Computed values

Al2 Fe1 Zr1 (P21/m, #11) by DFT (r2SCAN) -> field gradient Vzz (Al) 1.62 ×10²¹ V/m², field gradient's asymmetry (Al) 0.22, quadrupole coupling size (Al) 5.73 MHz, highest NQR line (Al) 1.70 MHz
C15H15NO4S (P-1) by r2SCAN+rVV10 -> field gradient Vzz (N) -8.52 ×10²¹ V/m², field gradient's asymmetry (N) 0.43, quadrupole coupling size (N) 4.21 MHz, highest NQR line (N) 3.61 MHz, field gradient Vzz (S) 5.96 ×10²¹ V/m², field gradient's asymmetry (S) 0.35
La5Ge3P (P63/mcm) by DFT (r2SCAN) -> field gradient Vzz (Ge) 7.22 ×10²¹ V/m², field gradient's asymmetry (Ge) 0.23, quadrupole coupling size (Ge) 34.2 MHz, highest NQR line (Ge) 5.68 MHz, field gradient Vzz (P) -0.90 ×10²¹ V/m², field gradient's asymmetry (P) 0.00
Sr2CaPd7Pt2 (R-3m) by DFT (r2SCAN) -> field gradient Vzz (Sr) 0.87 ×10²¹ V/m², field gradient's asymmetry (Sr) 0.00, quadrupole coupling size (Sr) 6.41 MHz, highest NQR line (Sr) 1.07 MHz, field gradient Vzz (Ca) 3.99 ×10²¹ V/m², field gradient's asymmetry (Ca) 0.00
Ag1 In6 Sc5 (Immm, #71) by DFT (r2SCAN) -> field gradient Vzz (Ag) -3.54 ×10²¹ V/m², field gradient's asymmetry (Ag) 0.06
B6 Ga2 Ni21 (Fm-3m, #225) by DFT (r2SCAN) -> field gradient Vzz (Ga) 0.00 ×10²¹ V/m², field gradient Vzz (B) 0.25 ×10²¹ V/m², field gradient's asymmetry (B) 0.00, quadrupole coupling size (B) 0.246 MHz, highest NQR line (B) 0.123 MHz
Cu1 Fe1 Pt2 (Pmmm, #47) by DFT (r2SCAN) -> field gradient Vzz (Fe) 2.43 ×10²¹ V/m², field gradient Vzz (Cu) 1.46 ×10²¹ V/m², field gradient's asymmetry (Cu) 0.54, quadrupole coupling size (Cu) 7.74 MHz, highest NQR line (Cu) 4.05 MHz
ordered GeSe1.5S0.5 (Cm, #8) by r2SCAN+rVV10 -> field gradient Vzz (Ge) 1.57 ×10²¹ V/m², field gradient's asymmetry (Ge) 0.70, quadrupole coupling size (Ge) 7.42 MHz, highest NQR line (Ge) 1.19 MHz, field gradient Vzz (S) -16.9 ×10²¹ V/m², field gradient's asymmetry (S) 0.61
Br7 Cs1 Hg2 K2 (I4/mmm, #139) by r2SCAN+rVV10 -> field gradient Vzz (Cs) 1.54 ×10²¹ V/m², field gradient's asymmetry (Cs) 0.00, quadrupole coupling size (Cs) 0.128 MHz, highest NQR line (Cs) 0.027 MHz, field gradient Vzz (K) -0.68 ×10²¹ V/m², field gradient's asymmetry (K) 0.00
Ba4 Mg1 N6 Si2 (Fddd, #70) by DFT (r2SCAN) -> field gradient Vzz (Mg) 5.14 ×10²¹ V/m², field gradient's asymmetry (Mg) 0.19, quadrupole coupling size (Mg) 24.7 MHz, highest NQR line (Mg) 7.36 MHz, field gradient Vzz (Si) 3.00 ×10²¹ V/m², field gradient's asymmetry (Si) 0.26
Ca1 Li1 Mg1 N3 Si1 (C2/m, #12) by DFT (r2SCAN) -> field gradient Vzz (Si) 3.07 ×10²¹ V/m², field gradient's asymmetry (Si) 0.51
Ba2(C2O4)2·7H2O (C2/c, #15) by r2SCAN+rVV10 -> field gradient Vzz (Ba) -4.43 ×10²¹ V/m², field gradient's asymmetry (Ba) 0.80, quadrupole coupling size (Ba) 25.3 MHz, highest NQR line (Ba) 13.9 MHz
orthorhombic TbCrO3 by r2SCAN+U -> field gradient Vzz (Cr) 0.84 ×10²¹ V/m², field gradient's asymmetry (Cr) 0.77, quadrupole coupling size (Cr) 3.05 MHz, highest NQR line (Cr) 1.67 MHz
Rb2ThCl6 (P21/c) by r2SCAN+rVV10 -> field gradient Vzz (Rb) 1.00 ×10²¹ V/m², field gradient's asymmetry (Rb) 0.86, quadrupole coupling size (Rb) 3.21 MHz, highest NQR line (Rb) 1.79 MHz, field gradient Vzz (Th) 5.87 ×10²¹ V/m², field gradient's asymmetry (Th) 0.72
Ge2 In3 La3 Mn1 (P-62m, #189) by DFT (r2SCAN) -> field gradient Vzz (La) 6.26 ×10²¹ V/m², field gradient's asymmetry (La) 0.59, quadrupole coupling size (La) 31.2 MHz, highest NQR line (La) 6.44 MHz, field gradient Vzz (Mn) -2.59 ×10²¹ V/m², field gradient's asymmetry (Mn) 0.00
Cl1 F3 Rb1 Sb1 (P-1, #2) by DFT (r2SCAN) -> field gradient Vzz (Rb) -2.14 ×10²¹ V/m², field gradient's asymmetry (Rb) 0.07, quadrupole coupling size (Rb) 6.91 MHz, highest NQR line (Rb) 3.46 MHz, field gradient Vzz (Sb) -31.8 ×10²¹ V/m², field gradient's asymmetry (Sb) 0.25